According to DFT (r2SCAN), Al2Fe4C in I41/amd, tetragonal (remark: metallic, and in good metals electrons carry most of the heat) has a ratio of bulk modulus to shear modulus of 1.82, a longitudinal wave velocity of 6.67 km/s, a transverse sound velocity of 3.76 km/s, an average acoustic velocity of 4.18 km/s, a T_D of 555 K and a minimal lattice thermal conductivity (k_min) of 1.6 W/m·K. According to r2SCAN with HSE06 band edges, interstitial oxygen (O_i) in PdLi2O2 in Immm, orthorhombic (optimal growth conditions for forming the defect) (remark: further charges may be stable) has an energy of defect formation with the Fermi level at the gap centre of 1.00 eV. At the r2SCAN-L level, AuAgPt6 in P4/mmm, tetragonal (-1.5% (001) biaxial strain) shows a D(E) averaged from about 0.2 eV below to about 0.2 eV above E_F of 0.971 states/eV per atom and an average in-plane stress (tensile positive) of -2.893 GPa. At the r2SCAN+rVV10 level, In2CaAs2 in P63/mmc, hexagonal shows an occupation n_5s per In atom of 1.1, an indium 5s band centre (filled states only, valence band top at zero) of -6.31 eV, an occupation n_5p per In atom of 1.8, an occupation n_4s per As atom of 1.6, an arsenic 4s band centre (filled states only, valence band top at zero) of -11.27 eV and an occupation n_4p per As atom of 4.2. According to PET-OMAD-S (machine-learned potential), Zn2AuZr in F-43m, cubic has a volume of 16.5 A^3/atom. At the SevenNet-l3i5 (machine-learned potential) level, Bi2AuRuO6 in R3, rhombohedral shows a lowest zone-center optical phonon frequency (negative if imaginary) of 43.48 cm-1. At the DFT (r2SCAN) level, a neutral zinc monovacancy (VZn) in ZnAg11Ca in C2/m, monoclinic (Zn-rich limit) shows an unrelaxed defect formation energy of 1.01 eV and a ΔM_tot of 0.0 μB. At the DFT (r2SCAN) level, gadolinium digermanate (Gd2Ge2O7) in P41212, tetragonal (evaluated at temperature T = 300 K) shows a median mean free path of heat-carrying phonons of 32 nm, a median speed of heat-carrying phonons of 2.3 km/s and a median heat-carrier lifetime of 12 ps.